Simulation summary

P63/mmc Zr2InN(0001) on P21/c La2Si2O7(011) / r²SCAN+rVV10 with HSE06 band edges (remark: this method failed a lab check: a barrier's change between two metals on one substrate) / electron barrier: 3.27 eV / hole barrier: 3.67 eV
I-42d CuInSe2(103) on I-42d AgInS2(103), fit 3 / r²SCAN+rVV10 with HSE06 band edges (remark: not checked against measurements) / valence offset (film less substrate): 0.57 eV / conduction offset (film less substrate): -0.14 eV
Ti2TcO6 (P-31m) / r²SCAN / shear modulus: 131 GPa / Young's modulus: 333 GPa
PdSe2Ti6 (#189) / r²SCAN / unscreened plasma energy of free electrons: 2.70 eV / least unscreened plasma energy over polarisations: 1.48 eV / lowest plasmon: 6.24 eV / plasmonic quality −ε1/ε2 at 633 nm: 0.17 / sunlight absorbed by an opaque piece: 39 % / daylight through a 10 nm film: 21 %
BiNa4S8Sc3 (#166) / r²SCAN / electron effective mass: 1.00 electron masses
BrClPb (#62) / r²SCAN+rVV10 / vibrational free energy (50 K): 17 meV/atom / vibrational free energy (100 K): 8 meV/atom / vibrational free energy (200 K): -24 meV/atom / vibrational free energy (298 K): -68 meV/atom / vibrational free energy (600 K): -247 meV/atom / vibrational free energy (1000 K): -545 meV/atom
Ru2Si/H-terminated diamond(110) stack / r²SCAN / interface energy: 0.84 J/m²
In2GeSTe2 (P3m1), neutral Te vacancy (next to 6 In), 24-atom cell, from the pure elements / LDA (remark: doubtful: it includes the strain energy of another functional's geometry) / formation energy: 1.2 eV
AgInPdY (#216) / r²SCAN / bulk modulus: 98 GPa
CaScAg2Ge2 (P-3m1) / r²SCAN-L / density of states within about 0.2 eV of the Fermi level: 0.417 states/eV per atom
S2W (#194), Br_i diffusion, bulk 2H, -1 charge state / HSE (remark: r2SCAN's barrier changed by -0.40 eV from the smaller supercell to the larger, so it may not be converged in the cell's size) / migration barrier (within the (0 0 1) plane): 1.40 eV
KScTe2 (#166), magnesium dopant on a scandium site (MgSc) / a hydrogen-like model (on r²SCAN's band mass) (remark: a hydrogen-like estimate) / defect's acceptor level by HSE06, above the valence-band top: 0.03 eV / defect's deepest level by HSE06, from the nearer band edge: 0.03 eV
BBaF5 (#31) / r²SCAN / largest Pockels coefficient: 0.47 pm/V / largest n3r: 1.48 pm/V / largest n3r over the permittivity along the field: 0.24 pm/V
ordered LiMg0.5Zn0.5Sb (#115) / r²SCAN (remark: doubtful) / electron effective mass: 0.16 electron masses
Mn2S4Si olivine / r²SCAN+DMFT at 600 K / magnetic ions' share of the states at the poorer edge of the gap by DMFT, taken as 0 if there is no gap or a wide band sets it: 39 %
ordered Hf0.5Zr0.5Co2Si (#2) / r²SCAN / bulk modulus: 175 GPa